Simulation summary

We ran SevenNet-0 (machine-learned potential) on TaTi2O6 (space group P-31m, trigonal) and found that its conventional cell volume is 97.73 Å³ and its number of formula units Z is 1.

We ran PBEsol+SOC on ScPt2In (space group P4/mmm, tetragonal) and found that its conventional cell volume is 69.22 Å³ and its number of formula units Z is 1.

We ran DFT (r2SCAN) on MgZrF6 (space group Fm-3m) and found that its conventional cell volume (Z = 4) is 507.8 Å³ and its volume per atom is 15.87 Å³.

When Ni3Sn2Sb2 (space group C2/m, monoclinic) is calculated with DFT-PBE, the conventional cell volume is 260.9 Å³, the number of atoms in the cell is 14 and the volume per atom is 18.64 Å³.

We ran hybrid DFT (HSE06) on NbAs (space group Cmcm) and found that its conventional cell volume is 404.5 Å³ and its number of atoms in the cell is 24.

When Ca4Al6CrO16 (space group I-4, tetragonal) is calculated with DFT (r2SCAN), the conventional cell volume is 799.7 Å³ and the number of atoms in the cell is 54.

We ran SevenNet-0+D3(BJ) (machine-learned potential) on ScInGaAlSe6 (space group R3, rhombohedral) and found that its conventional cell volume (hexagonal axes) is 688.1 Å³, its number of formula units Z is 3 and its volume per atom is 22.94 Å³.

When KGeI3 (space group R3m, rhombohedral) is calculated with DFT-PBEsol, the conventional cell volume (hexagonal axes, 15 atoms) is 606.3 Å³ and the volume per atom is 40.42 Å³.

We ran DFT (r2SCAN) on KCr3S5 (space group P21/m, monoclinic) and found that its conventional cell volume (Z = 2) is 347.9 Å³ and its volume per atom is 19.33 Å³.

When Fe2Co3Pt (space group P4mm, tetragonal) is calculated with DFT (r2SCAN), the conventional cell volume (Z = 1) is 72.66 Å³.

We ran r2SCAN+rVV10 on Ca2PbSnTeSe3 (space group Cm) and found that its conventional cell volume is 461.9 Å³, its number of formula units Z is 2 and its volume per atom is 28.87 Å³.

When SOF2 (space group Cm, monoclinic) is calculated with HSE06+D3, the conventional cell volume is 143.4 Å³ and the number of formula units Z is 2.

We ran PET-MAD-S 1.6 (machine-learned potential) on Ir4SiGe (space group Pmn21, orthorhombic) and found that its conventional cell volume is 165.8 Å³ and its number of formula units Z is 2.

We ran CAM-B3LYP on Sn2TiO4 (space group P-3m1) and found that its conventional cell volume (Z = 2) is 241.4 Å³ and its volume per atom is 17.25 Å³.

We ran r2SCAN+U on K2NaUBr6 (space group P21/c) and found that its conventional cell volume (Z = 2) is 692.4 Å³.

When Hf3CoC (space group Cmcm, orthorhombic) is calculated with DFT (r2SCAN), the conventional cell volume is 319.8 Å³ and the number of formula units Z is 4.

We ran DFT-PBEsol on cubic CdSe (space group F-43m, cubic) and found that its conventional cell volume is 225.9 Å³ and its number of atoms in the cell is 8.

When SrLa2SnO6 (space group R3, rhombohedral) is calculated with DFT-PBEsol, the conventional cell volume (hexagonal axes, Z = 3) is 466.3 Å³.

When Mg6In12Sn (space group R-3m, rhombohedral) is calculated with DFT (r2SCAN), the conventional cell volume (hexagonal axes, Z = 3) is 1448 Å³ and the volume per atom is 25.41 Å³.

When RbPaNpO6 (space group Imma, orthorhombic) is calculated with DFT (r2SCAN), the conventional cell volume (Z = 4) is 701.3 Å³.

When K2SrI4 (space group C2/m, monoclinic) is calculated with DFT-PBEsol, the conventional cell volume (14 atoms) is 625.3 Å³ and the volume per atom is 44.66 Å³.

When MgMoO4 (space group Cmcm, orthorhombic) is calculated with DFT (r2SCAN), the conventional cell volume (24 atoms) is 313.9 Å³.

We ran r2SCAN+U+rVV10 on Y3VO6 (space group Ia-3) and found that its conventional cell volume (80 atoms) is 1091 Å³.

When KSrSb (space group P63/mmc) is calculated with SCAN+rVV10, the conventional cell volume (Z = 2) is 208.7 Å³ and the volume per atom is 34.78 Å³.

We ran PET-OMAD-S (machine-learned potential) on KIr4O8 (space group I4/m, tetragonal) and found that its conventional cell volume (26 atoms) is 313.0 Å³.

When CaBeSi (space group P-6m2, hexagonal) is calculated with DFT (r2SCAN), the conventional cell volume (Z = 1) is 57.24 Å³.

When Tl3TiCl6 (space group P21/c) is calculated with r2SCAN+U+rVV10, the conventional cell volume (20 atoms) is 567.4 Å³.

When Cs2CaCdI6 (space group P-3m1, trigonal) is calculated with DFT-PBEsol, the conventional cell volume (10 atoms) is 424.4 Å³.

When Y5Mo2O12 (space group C2/m, monoclinic) is calculated with DFT (r2SCAN), the conventional cell volume is 500.1 Å³ and the number of atoms in the cell is 38.

We ran PET-OMat-S (machine-learned potential) on Zr3N4 (space group R-3m, rhombohedral) and found that its conventional cell volume (hexagonal axes, 21 atoms) is 260.8 Å³.

When HfTiNbN3 (space group I4mm, tetragonal) is calculated with MACE-MPA-0 (machine-learned potential), the conventional cell volume (12 atoms) is 130.6 Å³.

We ran OFR2 on CoNiCuGa2 (space group P3m1, trigonal) and found that its conventional cell volume (5 atoms) is 64.39 Å³.